When LaPd2Al3 (Cmcm) is calculated with r²SCAN, the energy width ΔE of the hyperbolic window is 0.00 eV and the average interband dielectric loss factor ε″ over the 800–2500 nm band is 32.